At the r2SCAN level, CaTcO3 (Pnma) (remark: without LO-TO splitting) shows a highest phonon wavenumber at q = 0 (without LO–TO splitting) of 749 cm-1.

According to HSE06, MgCoMn$_{3}$O$_{8}$ (R-3m, no. 166) has a calculated smallest direct band-gap energy E$_{g}$,dir of 2.60 eV.

According to r2SCAN+rVV10 with HSE06 band edges, the point defect $\mathrm{V_{O}}$ in C$_{10}$H$_{12}$CdN$_{4}$O$_{4}$ (P-1, no. 2) (atomic position 2i: 0.13, 0.29, 0.89) has a zero-phonon transition energy for electron capture by the q = +2 defect of 2.85 eV, a reorganisation energy λ for electron capture by a centre of charge +2 of 0.82 eV, an average phonon energy for electron capture in charge state +2 of 119 meV, a classical barrier height E$_{b}$ for radiationless electron capture at defect charge +2 of 1.25 eV, an E$_{em}$ (radiative e⁻ capture, initial charge +2) of 2.03 eV and an emission FWHM at room temperature for electron capture in charge state +2 of 0.74 eV.

According to r2SCAN+rVV10, O (P42/mnm) has a CBM effective mass of 4.20 m0.